| Compound | Symmetry | Case | Method | Remark | Result | experiment |
|---|---|---|---|---|---|---|
| Mn5Si3O12 | Ia-3d | - | r2SCAN+D3 | D3 may have made this false | bulk elastic modulus 160 GPa | bulk modulus 151.6 GPa (garnet, single crystal, K0' = 6.4, high-pressure X-ray diffraction) |
| Ta3Tc | P4/nmm, #129 | (1 1 0) facet | r2SCAN | - | surface formation energy 2.96 J/m2 | - |
| Ba7Zr(BO3)6 | R-3, #148 | O vacancy (V_O), Wyck. 18f, x/a = 0.04, y/b = 0.87, z/c = 0.17 | HSE06 | - | (2-/-) level relative to the valence band maximum 5.68 eV | - |
| Sr4CaAg | P4/mmm, #123 | - | r2SCAN | - | crystal binding energy relative to isolated atoms 2.09 eV atom⁻¹; density 3.10 g/cc | - |
| Sc2Ni3 | Immm, #71 | - | r2SCAN | - | imaginary part of the interband dielectric function at 3 eV 14; imaginary part of the interband dielectric function at 5 eV 6.9 | - |
| tungsten(VI) oxide (WO3) | Pbcm, #57 | - | r2SCAN | - | Vzz at the W nucleus 15.6 ×10²¹ V/m²; ηQ(W) 0.90 | - |
| Zn2GeF6 | P-31m, #162 | holes | r2SCAN+SOC | - | Seebeck coefficient (1e+18 cm⁻³ doping, 600 K) 674 μV K⁻¹; Seebeck coefficient (1e+19 cm⁻³ doping, 600 K) 476 μV K⁻¹; Seebeck coefficient (1e+20 cm⁻³ doping, 600 K) 282 μV K⁻¹; Seebeck coefficient (1e+21 cm⁻³ doping, 600 K) 121 μV K⁻¹ | - |
| Sr2P7Cl | C2/c, #15 | - | r2SCAN+rVV10 | - | formation enthalpy -0.93 eV atom⁻¹ | - |